DFT results

hybrid DFT (HSE06) gives the (0 0 1) facet of strontium dialuminate (SrAl$_{4}$O$_{7}$) in C2/c, No. 15 (top layer O, then O and O, from the bulk band edges) an E$_{vac}$ − E$_{VBM}$ of 7.15 eV. r2SCAN+U predicts that montroseite vanadium(III) oxyhydroxide has a formation energy per atom of -2.01 eV atom⁻¹.